Simulation summary

Calculations on YAl₄ (#74) with PET-OMat-S (machine-learned potential) yield a unit cell volume of 381.6 Å³ and a number of atoms in the cell of 20.
With DFT-r2SCAN, we obtain for Co₃Pt₂Cu₃ (#99) a unit cell volume of 99.36 Å³ and a number of formula units Z of 1.
Calculations on Sc₅Ge₃ (#193) with optB86b-vdW yield a volume of the unit cell (16 atoms) of 316.6 Å³.
With DFT-PBEsol, we obtain for InAl3P2Sb2 (P-4m2) a conventional cell volume of 206.3 Å³ and a number of formula units Z of 1.
Calculations on CuScCl₄ (#82) with PET-OMAD-S (machine-learned potential) yield a cell volume (12 atoms) of 318.2 Å³ and a volume per atom of 26.52 Å³.
Calculations on baddeleyite-type TaNO with DFT-HSE06 yield a cell volume V of 127.3 Å³, a number of formula units Z of 4 and a volume per atom of 10.60 Å³.
Calculations on TiGe2O6 (C2) with MACE-MPA-0 (machine-learned potential) yield a volume of the conventional unit cell (Z = 2) of 294.0 Å³ and a volume per atom of 16.33 Å³.
With SevenNet-0 (machine-learned potential), we obtain for Sc₃AlN₄ (#10) a unit cell volume of 172.2 Å³ and a number of atoms in the cell of 16.
Calculations on Ca₂PdC₆ (#164) with DFT-r2SCAN yield a unit cell volume (Z = 1) of 125.5 Å³ and a volume per atom of 13.94 Å³.
Calculations on RuIrGe₂ (#26) with vdW-DF2 yield a cell volume V of 135.8 Å³ and a number of formula units Z of 2.
Calculations on Sn2WSe4Te2 (P3m1) with rev-vdW-DF2 yield a volume of the conventional unit cell (Z = 1) of 234.8 Å³.
With rSCAN, we obtain for AlB2-type YB₂ (#191) a volume of the conventional unit cell of 36.16 Å³ and a number of atoms in the cell of 3.
With PET-OMat-S (machine-learned potential), we obtain for CeAg₂In (#225) a volume of the conventional unit cell (16 atoms) of 362.4 Å³ and a volume per atom of 22.65 Å³.
With DFT-PBEsol, we obtain for InGa₃P₃As (#156) a volume of the conventional unit cell of 176.1 Å³, a number of formula units Z of 1 and a volume per atom of 22.01 Å³.
Calculations on rock-salt SrSe (#225) with PBE0 yield a unit cell volume of 246.2 Å³ and a number of atoms in the cell of 8.
Calculations on Ni₁₆GaSi₃₁ (#217) with DFT (LDA) yield a cell volume (Z = 2) of 1227 Å³.